Simulation summary

Ag3Hf3S8 (space group R-3m) by DFT-r2SCAN -> interband imaginary permittivity ε″ at 0.5 eV 8.7, interband imaginary permittivity ε″ at 0.75 eV 2.5, interband imaginary permittivity ε″ at 1 eV 2.3, interband imaginary permittivity ε″ at 1.25 eV 2.6, interband imaginary permittivity ε″ at 1.5 eV 2.2, interband imaginary permittivity ε″ at 2 eV 3.5
As6Ir7Mg4 (space group Im-3m) by DFT-r2SCAN -> interband imaginary permittivity ε″ at 3 eV 13, interband imaginary permittivity ε″ at 5 eV 7.1